Simulation summary

Crystal & Space group & Method & Result \\
\hline
SnCuPdNi & No. 119 & r²SCAN & volume of the unit cell (8 atoms) 113.4 Å³; volume per atom 14.18 Å³ \\
WHfCSi & No. 160 & r²SCAN & unit cell volume (hexagonal axes, Z = 3) 170.8 Å³ \\
Al10InMg & No. 12 & PBEsol & unit cell volume (Z = 2) 416.9 Å³ \\
Ca12Ni6Ga & Im-3 & r²SCAN & unit cell volume (38 atoms) 1007 Å³; volume per atom 26.51 Å³ \\
Pd2LaMgLi & No. 22 & SOGGA & volume of the conventional unit cell 392.7 Å³; number of formula units Z 4 \\
AgNaAs2Se4 & No. 7 & r²SCAN & unit cell volume (16 atoms) 408.5 Å³ \\
NbCuO3 & No. 12 & r2SCAN+U & unit-cell volume 550.0 Å³; number of formula units Z 8; volume per atom 13.75 Å³ \\
Sc6Ge2PTe3 & C2/m & r²SCAN & volume of the unit cell (24 atoms) 548.9 Å³ \\